First-principles data

CsRbSnBrCl5 (space group Imm2) by DFT-LDA -> unit cell volume 502.2 Å³, number of formula units Z 2
NaLiNb$_{2}$O$_{6}$ (space group #146) by DFT-LDA -> unit cell volume (hexagonal axes) 342.3 Å³, number of formula units Z 3
Al$_{3}$InSi$_{2}$O$_{10}$ (space group #34) by r2SCAN meta-GGA -> unit cell volume 369.9 Å³, number of atoms in the cell 32, volume per atom 11.56 Å³
MoB$_{2}$O$_{6}$ (space group #2) by r2SCAN meta-GGA -> unit cell volume 263.5 Å³, number of formula units Z 2
Sn$_{2}$GePb (space group #156) by rev-vdW-DF2 -> unit cell volume (4 atoms) 140.7 Å³, volume per atom 35.17 Å³
NaMg$_{3}$InTe$_{5}$ (space group #20) by r²SCAN+rVV10 -> unit cell volume (40 atoms) 1396 Å³
RbAgSe (space group #129) by HSE06 hybrid DFT -> unit cell volume 171.9 Å³, number of formula units Z 2
Ca$_{4}$AgZn$_{3}$ (space group #166) by r2SCAN meta-GGA -> unit cell volume (hexagonal axes, Z = 3) 589.0 Å³